- Li2ZrTeO6 [R3]: r2SCAN, for one domain at 0 K magnitude of the longitudinal piezoelectric coefficient d33 along c 0.8 pC/N